Calculated properties

compound, symmetry, system, functional, remark, result
strontium nitride hydride (Sr₂NH), "R-3m, rhombohedral", "(11-20) slab, slab thickness = 13.2 Å", MVS, -, surface electron affinity 0.89 eV
C₃₀H₁₈, "P2₁/c, monoclinic", -, HSE06+D3, doubtful, mean electron mass 2.44 m_e